At the HSE06 level, Cs2Au2NpTe4 [No. 12] shows a calculated least direct gap of 1.05 eV.
According to r2SCAN with HSE06 band edges, Si on Hf's site in Na2HfSi2O7 [P-1] (remark: further charges may be stable) has a zero phonon line (electron capture at charge +1) of 5.06 eV, a relaxation energy (electron capture at charge +1) of 2.01 eV, a mean phonon energy (electron capture at charge +1) of 66 meV, a lower bound on the Huang Rhys factor (electron capture at charge +1) of 30.6, a classical barrier to nonradiative capture (electron capture at charge +1) of 1.15 eV and an emission peak if radiative (electron capture at charge +1) of 3.04 eV.
According to HSE06, V4TiC5 [No. 166] (under 6 GPa) has a volume of 8.8 Å³ per atom.
At the r2SCAN with HSE06 band edges level, Mg_Al in beta-Ca3Al2N4 (remark: further charges may be stable) shows a transition level above valence band (0/-1) of 0.75 eV and a transition level below conduction band (0/-1) of 3.00 eV.
According to r2SCAN, K3UO2F5 [No. 88] has a mean Bader charge (K) of 0.90 e, a mean Bader charge (U) of 3.18 e, a mean Bader charge (O) of -0.99 e and a mean Bader charge (F) of -0.78 e.
At the r2SCAN level, Y3RhIr2Zn3 [No. 189] shows a bulk modulus of 118 GPa.
At the r2SCAN level, Cs2C2 [P-62m] shows a mean electron effective mass of 0.74 electron masses.
At the r2SCAN level, Ca3Al2Ge4 [C2/m] shows an elastic constant (C46) of 8.2 GPa.
At the r2SCAN level, a (100) slab of SrYSe2F [No. 129] (6.1 Å thin film) shows a calculated band gap of 0.00 eV.
At the r2SCAN level, NaEuAlH6 [No. 216] shows a net magnetic moment of 0.78 μB per atom.
According to HSE06, BaSbO3 [No. 12] (remark: doubtful) has a hole mass (harmonic mean over directions) of 0.600 m_e.
At the r2SCAN+rVV10 level, the rhombohedral molybdenum disulfide (0001)/ZnPdF6(01-12) interface shows a work of separation of 0.293 J/m², a shortest distance across of 2.74 Å and an interface dipole of -1.99 eV.